Calculated properties

Cd(10-10)/ML PtSe2 / r2SCAN+rVV10 / change of vacuum level on adding the sheet 0.612 eV